DFT results

DFT-PBEsol predicts that Hg3SeTe2 (C2) has a conventional cell volume of 341.1 Å³ and a number of formula units Z of 2.

DFT-PBEsol gives MnWCr4 (Pmma) a conventional cell volume (12 atoms) of 146.6 Å³ and a volume per atom of 12.22 Å³.

DFT (r2SCAN) predicts that GeSc2S4 (Cmme) has a conventional cell volume (28 atoms) of 577.8 Å³.

DFT (r2SCAN) gives MgZrAl (P-62m) a conventional cell volume (9 atoms) of 178.9 Å³.

DFT-PBEsol predicts that InGaAl2P4 (Pm) has a conventional cell volume of 343.7 Å³ and a number of formula units Z of 2.

r2SCAN+rVV10 predicts that K3Te2Se (P-62m) has a conventional cell volume of 469.6 Å³ and a number of formula units Z of 2.

hybrid DFT (HSE06) predicts that BaPt2Ni (R-3m) has a conventional cell volume (hexagonal axes) of 276.7 Å³ and a number of formula units Z of 3.

DFT-PBE gives Mo6NiRh (Pm-3) a conventional cell volume (Z = 1) of 120.2 Å³.

DFT-PBEsol predicts that BaLaTi2N5 (P4/mmm) has a conventional cell volume (9 atoms) of 125.2 Å³.

DFT (r2SCAN) predicts that MgInGa2 (P4/mmm) has a conventional cell volume (4 atoms) of 80.24 Å³ and a volume per atom of 20.06 Å³.

DFT-PBEsol predicts that Zr3HfO8 (P-4m2) has a conventional cell volume (12 atoms) of 132.2 Å³.

BEEF-vdW gives trinickel aluminide (I4/mmm) a conventional cell volume (Z = 2) of 92.14 Å³.